First-principles data

## AgCu2SbTe4 in I-42m
r2SCAN+rVV10 results
shear elastic modulus: 18 GPa
modulus of elasticity: 48 GPa

## Al3IrSc3Si2 in P-62m
r2SCAN meta-GGA results
shear elastic modulus: 89 GPa
modulus of elasticity: 214 GPa

## Mg3YLa4 in P4/mmm
r2SCAN meta-GGA results
shear elastic modulus: 20.6 GPa
modulus of elasticity: 51.2 GPa
Poisson's ratio (μ): 0.24
volumetric mass density: 4.54 g/cm³
bulk modulus of elasticity: 33.2 GPa
universal anisotropy index A^U: 2.2

## C22H18O6 in C2
r2SCAN+rVV10 results
shear elastic modulus: 6.0 GPa
modulus of elasticity: 15.9 GPa
Poisson's ratio (μ): 0.33
volumetric mass density: 1.53 g/cm³
bulk modulus of elasticity: 14.9 GPa
universal anisotropy index A^U: 4.2